First-principles data

With r²SCAN, we obtain for a (011) slab of Al₆MgSiP₈ (Pm) a surface energy of 0.9 J/m².
Calculations on a (0001) slab of ZnCuLuTe₃ (R3m) with r2SCAN+rVV10 (remark: may be polar) yield a surface energy of 0.6 J/m².
Calculations on a (101̄0) slab of GaCu₂PtSc₄ (R3̄m) (6.6 Å thin film) with rev-vdW-DF2 (remark: doubtful: it includes the strain energy of another functional's geometry) yield a surface energy of 1.6 J/m².
With r²SCAN, we obtain for a (101) slab of CuCa₂LiN₂ (P4₂/mnm) a surface energy of 1.2 J/m².